r2SCAN+rVV10 gives Pd3Te2 (Cmcm) a volume of the unit cell (20 atoms) of 390.6 Å³.

PBE+D3(BJ) gives Zr2S3Te (P3m1) a volume of the unit cell of 140.0 Å³, a number of formula units Z of 1 and a volume per atom of 23.34 Å³.

HSE06 hybrid DFT predicts that LiSi2As3 (Imm2) has a cell volume of 257.2 Å³ and a number of formula units Z of 2.

r2SCAN meta-GGA predicts that AuYSi (Pmmm) has a cell volume (6 atoms) of 123.5 Å³.

r2SCAN meta-GGA predicts that Ba3InTi2O9 (P-3m1) has a unit cell volume of 204.5 Å³, a number of atoms in the cell of 15 and a volume per atom of 13.63 Å³.

r2SCAN meta-GGA gives MoSc2C2N (Immm) a unit cell volume of 134.3 Å³ and a number of formula units Z of 2.

vdW-DF3-opt2 gives Ni3Ce7 (P63mc) a cell volume V (Z = 2) of 455.0 Å³.

vdW-DF-cx predicts that VIr2Zn (P4/mmm) has a cell volume V of 54.59 Å³, a number of formula units Z of 1 and a volume per atom of 13.65 Å³.